Computed values

YPdAl5 (space group #123) by BLYP -> conventional cell volume 135.2 Å³, number of formula units Z 1
B2 MgAg (space group Pm-3m) by r²SCAN -> conventional cell volume (Z = 1) 35.91 Å³
B20 ruthenium monosilicide by GGA-PBE -> conventional cell volume 106.2 Å³, number of formula units Z 4
NiPt2B (space group #62) by r²SCAN -> conventional cell volume (16 atoms) 195.7 Å³
Gd2ReB6 (space group #51) by GGA-PBE -> conventional cell volume 198.5 Å³, number of formula units Z 2
ScPS (space group #62) by r²SCAN -> conventional cell volume 204.5 Å³, number of formula units Z 4
HfZrNb2N4 (space group #119) by GGA-PBEsol -> conventional cell volume 176.6 Å³, number of atoms in the cell 16
ytterbium oxysulfide (Yb2O2S) (space group #164) by MACE-MPA-0 (machine-learned potential) (remark: doubtful: it relaxed to a cell whose proportions differ from the given one's by over 8%) -> conventional cell volume (5 atoms) 91.00 Å³, volume per atom 18.20 Å³
Mg3Sn2ZnO6 (space group P4mm) by rev-vdW-DF2 -> conventional cell volume 196.6 Å³, number of formula units Z 1
Zn2Ga2S5 (space group #5) by r2SCAN+rVV10 -> conventional cell volume (18 atoms) 367.4 Å³
GeSi4C5 (space group #156) by PET-OMAD-S (machine-learned potential) -> conventional cell volume 106.5 Å³, number of formula units Z 1
NbIr3 (space group Pm-3m) by DFT-LDA -> conventional cell volume (4 atoms) 58.32 Å³